MgRuAs [P-62m] by r2SCAN → average volume per atom 15.6 Å³ per atom